RbCrSnS4 (Pm, No. 6) by r2SCAN+rVV10 → theoretical least direct gap 1.76 eV, theoretical band gap with spin-orbit coupling 1.42 eV
EuNiSi2 (Cmcm, No. 63) by DFT (r2SCAN) → electrons per atom (filled shells, Si 3p) 2.8, band centre from the Fermi level (filled shells, Si 3p) -3.26 eV
rocksalt zinc monoselenide, +2% biaxial strain in the (001) plane by DFT (r2SCAN) → lowest optical phonon at the zone centre (negative if imaginary) -63.74 cm⁻¹
ZrAuGe2 (P4/nmm) by DFT (r2SCAN) → permittivity at 633 nm (ε1) -2.7, permittivity at 633 nm (ε2) 27